monoclinic Al6 In1 P4 Sb3 in Cm | PBEsol (remark: doubtful: the gap is so narrow that the bands may be inverted) | orientationally averaged effective hole mass (harmonic average) 0.340 m_e
monoclinic Cs2 Se3 Sn1 Te1 Zn1 in Cm | r2SCAN | orientationally averaged effective hole mass (harmonic average) 0.635 m_e
triclinic Al3 Ga2 In1 N12 Sc6 in P$\bar{1}$ | PBEsol | orientationally averaged effective hole mass (harmonic average) 0.630 m_e | alloy formation enthalpy from the P2/m parent compounds AlSc$_2$InN$_4$ and AlSc$_2$GaN$_4$ 6.588 meV/atom
tetragonal B2 N1 P1 in P$\bar{4}$m2 | LAK | orientationally averaged effective hole mass (harmonic average) 0.290 m_e
LaLuNb2O8 in I-4 | r2SCAN+rVV10 (remark: doubtful) | orientationally averaged effective hole mass (harmonic average) 1.889 m_e
Fr2RbH3 in I4/mmm | revTPSS | orientationally averaged effective hole mass (harmonic average) 0.713 m_e
tetragonal mercury(I) iodide (HgI) in I4/mmm | r2SCAN+D3(BJ) | orientationally averaged effective hole mass (harmonic average) 0.586 m_e
Sr4PbTe4Se in Cm | PBEsol (remark: doubtful) | orientationally averaged effective hole mass (harmonic average) 0.297 m_e